DFT results

crystal, space group, functional, energy above hull [meV/atom], cohesive energy [eV/atom], states at Fermi level [per eV per atom], unenhanced Sommerfeld coefficient [mJ/(mol K²)], density [g/cm³]
cubic NiGaSi, F-43m, r2SCAN, 23, 4.41, 0.30, 2.13, 6.26